* orthorhombic WBe₃N₄ (Pmn2₁), temperature: 300: r2SCAN max. principal κL (300 K, BTE, r2SCAN) 33.02 W/m·K, average lattice thermal conductivity κL at 300 K without isotope scattering (Boltzmann transport equation, r2SCAN) 31.58 W/m·K, fractional four-phonon contribution to the inverse lifetime of heat-carrying phonons at 300 K from Boltzmann transport theory at the r2SCAN level 2.7 %, κ-weighted median phonon MFP (r2SCAN, BTE, 300 K) 133.6 nm, a-axis lattice thermal conductivity at 300 K (r2SCAN, phonon BTE) 33.02 W/m·K, b-axis lattice thermal conductivity at 300 K from the Boltzmann transport equation with r2SCAN 26.30 W/m·K
* orthorhombic WO₃ (Pnma), temperature: 300: r2SCAN+rVV10 max. principal κL (300 K, BTE, r2SCAN) 16.30 W/m·K, average lattice thermal conductivity κL at 300 K without isotope scattering (Boltzmann transport equation, r2SCAN) 10.90 W/m·K, fractional four-phonon contribution to the inverse lifetime of heat-carrying phonons at 300 K from Boltzmann transport theory at the r2SCAN level 11.0 %, κ-weighted median phonon MFP (r2SCAN, BTE, 300 K) 18.2 nm, a-axis lattice thermal conductivity at 300 K (r2SCAN, phonon BTE) 16.30 W/m·K, b-axis lattice thermal conductivity at 300 K from the Boltzmann transport equation with r2SCAN 2.50 W/m·K
* tetragonal GaIrRe₂Ge₄ (P4̄n2), temperature: 300: r2SCAN max. principal κL (300 K, BTE, r2SCAN) 2.14 W/m·K, average lattice thermal conductivity κL at 300 K without isotope scattering (Boltzmann transport equation, r2SCAN) 2.00 W/m·K, fractional four-phonon contribution to the inverse lifetime of heat-carrying phonons at 300 K from Boltzmann transport theory at the r2SCAN level 6.5 %, κ-weighted median phonon MFP (r2SCAN, BTE, 300 K) 25.2 nm, a-axis lattice thermal conductivity at 300 K (r2SCAN, phonon BTE) 2.14 W/m·K, b-axis lattice thermal conductivity at 300 K from the Boltzmann transport equation with r2SCAN 2.14 W/m·K
* 3R-GaCuO₂, temperature: 300: r2SCAN max. principal κL (300 K, BTE, r2SCAN) 43.95 W/m·K, average lattice thermal conductivity κL at 300 K without isotope scattering (Boltzmann transport equation, r2SCAN) 31.13 W/m·K, fractional four-phonon contribution to the inverse lifetime of heat-carrying phonons at 300 K from Boltzmann transport theory at the r2SCAN level 13.0 %, κ-weighted median phonon MFP (r2SCAN, BTE, 300 K) 135.2 nm, a-axis lattice thermal conductivity at 300 K (r2SCAN, phonon BTE) 23.82 W/m·K, b-axis lattice thermal conductivity at 300 K from the Boltzmann transport equation with r2SCAN 23.82 W/m·K
* wurtzite BeO (P6₃mc), temperature: 300, grain: 20: r2SCAN+rVV10 max. principal κL (300 K, BTE, r2SCAN) 393.75 W/m·K, average lattice thermal conductivity κL at 300 K without isotope scattering (Boltzmann transport equation, r2SCAN) 400.09 W/m·K, fractional four-phonon contribution to the inverse lifetime of heat-carrying phonons at 300 K from Boltzmann transport theory at the r2SCAN level 5.0 %, κ-weighted median phonon MFP (r2SCAN, BTE, 300 K) 106.3 nm, a-axis lattice thermal conductivity at 300 K (r2SCAN, phonon BTE) 393.75 W/m·K, b-axis lattice thermal conductivity at 300 K from the Boltzmann transport equation with r2SCAN 393.75 W/m·K [lab value: thermal conductivity = 370 W/(m K) (bromellite, in the basal plane)]
* rhombohedral Pb₆Zn₇Rb₄Sb₁₀ (R3c), temperature: 300: r2SCAN max. principal κL (300 K, BTE, r2SCAN) 0.57 W/m·K, average lattice thermal conductivity κL at 300 K without isotope scattering (Boltzmann transport equation, r2SCAN) 0.55 W/m·K, fractional four-phonon contribution to the inverse lifetime of heat-carrying phonons at 300 K from Boltzmann transport theory at the r2SCAN level 15.0 %, κ-weighted median phonon MFP (r2SCAN, BTE, 300 K) 37.3 nm, a-axis lattice thermal conductivity at 300 K (r2SCAN, phonon BTE) 0.55 W/m·K, b-axis lattice thermal conductivity at 300 K from the Boltzmann transport equation with r2SCAN 0.55 W/m·K
* tetragonal Al₂SiTe (I4̄2d), temperature: 300: r2SCAN max. principal κL (300 K, BTE, r2SCAN) 16.18 W/m·K, average lattice thermal conductivity κL at 300 K without isotope scattering (Boltzmann transport equation, r2SCAN) 16.52 W/m·K, fractional four-phonon contribution to the inverse lifetime of heat-carrying phonons at 300 K from Boltzmann transport theory at the r2SCAN level 8.0 %, κ-weighted median phonon MFP (r2SCAN, BTE, 300 K) 183.4 nm, a-axis lattice thermal conductivity at 300 K (r2SCAN, phonon BTE) 16.18 W/m·K, b-axis lattice thermal conductivity at 300 K from the Boltzmann transport equation with r2SCAN 16.18 W/m·K
* Ba2In2O5 (Ima2): r2SCAN max. principal κL (300 K, BTE, r2SCAN) 2.96 W/m·K